First-principles data

| formula | symmetry | functional | volume [Å³/atom] |
|---|---|---|---|
| Sc₂Os₆C | Fm3̄m, #225 | DFT (LDA) | 13.7 |